Calculated properties

CoAlNi (P3m1); MACE-MPA-0 (machine-learned potential); volume of the unit cell (Z = 1) 35.75 Å³; volume per atom 11.92 Å³
Sr2Rh9B6 (P6/mmm); r2SCAN meta-GGA; volume of the unit cell (Z = 1) 235.4 Å³
Cu₃PSe₂S₂ (C2); r2SCAN meta-GGA; volume of the unit cell (16 atoms) 299.5 Å³
LaEu₂B₂N₄ (Immm); r2SCAN meta-GGA; volume of the unit cell (Z = 2) 246.2 Å³
Nb₅Ru (P4/mmm); r2SCAN meta-GGA; volume of the unit cell 103.1 Å³; number of atoms in the cell 6; volume per atom 17.19 Å³
TaSiC₂ (P3m1); GGA-PBE; volume of the unit cell (8 atoms) 98.48 Å³
Pt₂Ga (P-62m); r2SCAN meta-GGA; volume of the unit cell 134.3 Å³; number of formula units Z 3
CdSb₂ (I4₁22); DFT-LDA; volume of the unit cell (Z = 4) 360.5 Å³
K₂IrBr₆ (C2/m); r²SCAN+rVV10; volume of the unit cell (18 atoms) 522.9 Å³
CoRh₃Se₈ (R-3m); rVV10; volume of the unit cell (hexagonal axes, 36 atoms) 761.4 Å³
La2InSi (Fm-3m); rMS-RPBEl; volume of the unit cell (Z = 4) 449.5 Å³
Rb4KAgTe2H2 (I4/mmm); vdW-DF2; volume of the unit cell (Z = 2) 675.0 Å³